At the r2SCAN level, hexagonal Ni₃U₂Si (No. 194) shows a conventional cell volume (Z = 2) of 176.9 Å³.
At the PW91 level, Rb4Au6S5 (P31m) shows a unit-cell volume of 480.1 Å³, a number of formula units Z of 1 and a volume per atom of 32.01 Å³.